Simulation summary

1. ZrMn6Ge5Sb (P-6m2): DFT (r2SCAN) Mn-site μ_spin magnitude (incl. SOC) 2.59 μ_B